compound, symmetry, theory, magnetic moment per atom [μ_B/atom]
VTiMnO4, #91, r2SCAN+U, 0.00
InPd4Ni, #12, DFT-r2SCAN, 0.18